Formula; Symmetry; Functional; Theoretical Eg [eV]
RaPbW2O8; I-4; DD-r2SCANH with spin-orbit coupling; 5.70